Crystal	Symmetry	Theory	b-axis electron effective mass [m_e]	m$_{e}$* at 17° from [101] [m_e]	m$_{e}$* at 2° from [10−1] [m_e]
HgIn$_{2}$SnBr$_{4}$	C2/m, No. 12	r2SCAN+rVV10	0.29	0.32	0.44